[HSE06 + SOC] AgHg2BS4 (Pmn21), electron transport: largest ratio of power factor to scattering time at 300 K = 1.6 ×10¹⁰ W/(m K² s), largest ratio of power factor to scattering time at 600 K = 4.5 ×10¹⁰ W/(m K² s), largest ratio of power factor to scattering time at 900 K = 8.0 ×10¹⁰ W/(m K² s)
[r2SCAN + SOC] TeO2 (C2/c), electron transport: maximum PF/τ at 300 K with a Seebeck coefficient of at least 100 μV/K in magnitude = 7.6 ×10¹⁰ W/(m K² s), maximum PF/τ at 600 K with a Seebeck coefficient of at least 100 μV/K in magnitude = 28 ×10¹⁰ W/(m K² s)
[r2SCAN + SOC] RbCu2TaTe4 (Ama2), electron transport (remark: The undoped crystal's own electrons and holes change the coefficient by 10 μV/K or more up to 10¹⁸ per cm³ at 900 K, and the second set's often at heavier doping and lower temperature too. Those values hang on the gap, and on giving electrons and holes the same relaxation time. r2SCAN usually makes a gap too narrow. HSE06 gives these bands a gap of 1.70 eV): largest ratio of power factor to scattering time at 300 K = 12 ×10¹⁰ W/(m K² s), largest ratio of power factor to scattering time at 600 K = 19 ×10¹⁰ W/(m K² s), largest ratio of power factor to scattering time at 900 K = 20 ×10¹⁰ W/(m K² s)
[HSE06 + SOC] MgSeO4 (Cmcm), holes in the valence band: largest ratio of power factor to scattering time at 300 K = 18 ×10¹⁰ W/(m K² s), largest ratio of power factor to scattering time at 600 K = 38 ×10¹⁰ W/(m K² s), largest ratio of power factor to scattering time at 900 K = 48 ×10¹⁰ W/(m K² s)
[r2SCAN + SOC] BaPd2Se4 (P21/m), holes (remark: The undoped crystal's own electrons and holes change the coefficient by 10 μV/K or more up to 10¹⁸ per cm³ at 600 K and up to 10¹⁹ at 900 K, and the second set's often at heavier doping and lower temperature too. Those values, of which some even have their sign reversed, hang on the gap, and on giving electrons and holes the same relaxation time. r2SCAN usually makes a gap too narrow. HSE06 gives these bands a gap of 1.09 eV): maximum PF/τ at 300 K with a Seebeck coefficient of at least 100 μV/K in magnitude = 8.9 ×10¹⁰ W/(m K² s)
[r2SCAN + SOC] Ba2Mg(BO3)2 (R-3m), holes in the valence band: largest ratio of power factor to scattering time at 300 K = 6.5 ×10¹⁰ W/(m K² s), largest ratio of power factor to scattering time at 600 K = 15 ×10¹⁰ W/(m K² s), largest ratio of power factor to scattering time at 900 K = 26 ×10¹⁰ W/(m K² s)
[HSE06 + SOC] HfTiO4 (P1), holes in the valence band: largest ratio of power factor to scattering time at 300 K = 11 ×10¹⁰ W/(m K² s), largest ratio of power factor to scattering time at 600 K = 24 ×10¹⁰ W/(m K² s), largest ratio of power factor to scattering time at 900 K = 30 ×10¹⁰ W/(m K² s)
[HSE06 + SOC] thenardite-type Cd2SiO4, electron transport: largest ratio of power factor to scattering time at 300 K = 2.4 ×10¹⁰ W/(m K² s), largest ratio of power factor to scattering time at 600 K = 6.6 ×10¹⁰ W/(m K² s), largest ratio of power factor to scattering time at 900 K = 12 ×10¹⁰ W/(m K² s)
[r2SCAN + SOC] wurtzite ZnO, holes in the valence band (remark: The undoped crystal's own electrons and holes change the coefficient by 10 μV/K or more up to 10¹⁸ per cm³ at 900 K, and the second set's often at heavier doping and lower temperature too. Those values hang on the gap, and on giving electrons and holes the same relaxation time. r2SCAN usually makes a gap too narrow. HSE06 gives these bands a gap of 2.52 eV): largest ratio of power factor to scattering time at 300 K = 13 ×10¹⁰ W/(m K² s), largest ratio of power factor to scattering time at 600 K = 37 ×10¹⁰ W/(m K² s), largest ratio of power factor to scattering time at 900 K = 60 ×10¹⁰ W/(m K² s)
[r2SCAN + SOC] BaPtF (R-3m), holes in the valence band (remark: The undoped crystal's own electrons and holes change the coefficient by 10 μV/K or more up to 10¹⁹ per cm³ at 600 K and up to 10²⁰ at 900 K, and the second set's often at heavier doping and lower temperature too. Those values, of which some even have their sign reversed, hang on the gap, and on giving electrons and holes the same relaxation time. r2SCAN usually makes a gap too narrow. HSE06 gives these bands a gap of 0.75 eV): largest ratio of power factor to scattering time at 300 K = 26 ×10¹⁰ W/(m K² s), largest ratio of power factor to scattering time at 600 K = 37 ×10¹⁰ W/(m K² s), largest ratio of power factor to scattering time at 900 K = 44 ×10¹⁰ W/(m K² s)
[r2SCAN + SOC] Cu2MgRh4S8 (R-3m), holes in the valence band (remark: The undoped crystal's own electrons and holes change the coefficient by 10 μV/K or more up to 10¹⁸ per cm³ at 300 K, up to 10²⁰ at 600 K and up to 10²¹ at 900 K, and the second set's often at heavier doping and lower temperature too. Those values, of which some even have their sign reversed, hang on the gap, and on giving electrons and holes the same relaxation time. r2SCAN usually makes a gap too narrow. HSE06 gives these bands a gap of 0.98 eV): largest ratio of power factor to scattering time at 300 K = 21 ×10¹⁰ W/(m K² s), largest ratio of power factor to scattering time at 600 K = 30 ×10¹⁰ W/(m K² s), largest ratio of power factor to scattering time at 900 K = 32 ×10¹⁰ W/(m K² s)
[r2SCAN + SOC] BaSrCaSeO6 (F-43m), holes in the valence band: largest ratio of power factor to scattering time at 300 K = 33 ×10¹⁰ W/(m K² s), largest ratio of power factor to scattering time at 600 K = 54 ×10¹⁰ W/(m K² s), largest ratio of power factor to scattering time at 900 K = 61 ×10¹⁰ W/(m K² s)
[HSE06 + SOC] LiCl·H2O (Cmcm), holes: largest ratio of power factor to scattering time at 300 K = 28 ×10¹⁰ W/(m K² s), largest ratio of power factor to scattering time at 600 K = 45 ×10¹⁰ W/(m K² s), largest ratio of power factor to scattering time at 900 K = 50 ×10¹⁰ W/(m K² s)
[r2SCAN + SOC] AgCd2GaS4 (Pmn21), holes: maximum PF/τ at 300 K with a Seebeck coefficient of at least 100 μV/K in magnitude = 7.7 ×10¹⁰ W/(m K² s)
[HSE06 + SOC] K2GeSe3 (P-1), electron transport: largest ratio of power factor to scattering time at 300 K = 7.3 ×10¹⁰ W/(m K² s), largest ratio of power factor to scattering time at 600 K = 15 ×10¹⁰ W/(m K² s), largest ratio of power factor to scattering time at 900 K = 18 ×10¹⁰ W/(m K² s)
[HSE06 + SOC] fresnoite (Ba2TiSi2O8), holes in the valence band: largest ratio of power factor to scattering time at 300 K = 19 ×10¹⁰ W/(m K² s), largest ratio of power factor to scattering time at 600 K = 21 ×10¹⁰ W/(m K² s), largest ratio of power factor to scattering time at 900 K = 21 ×10¹⁰ W/(m K² s)